DFT results

r²SCAN gives Hf2Rh3Zn [P-3m1] a mean atoms-in-molecules (AIM) charge on Hf of 1.71 e, a mean atoms-in-molecules (AIM) charge on Rh of -1.22 e and a mean atoms-in-molecules (AIM) charge on Zn of 0.23 e.
r²SCAN predicts that TmCo4B [P6/mmm] has a mean atoms-in-molecules (AIM) charge on Tm of 1.60 e, a mean atoms-in-molecules (AIM) charge on Co of -0.28 e and a mean atoms-in-molecules (AIM) charge on B of -0.50 e.
r²SCAN predicts that Ra3HgGe2O8 [P-3m1] has a mean atoms-in-molecules (AIM) charge on Ra of 1.65 e, a mean atoms-in-molecules (AIM) charge on Hg of 1.13 e, a mean atoms-in-molecules (AIM) charge on Ge of 2.37 e and a mean atoms-in-molecules (AIM) charge on O of -1.35 e.
r²SCAN predicts that LaMg2Ga2 [I4/mmm] has a mean atoms-in-molecules (AIM) charge on La of 1.41 e, a mean atoms-in-molecules (AIM) charge on Mg of 1.40 e and a mean atoms-in-molecules (AIM) charge on Ga of -2.11 e.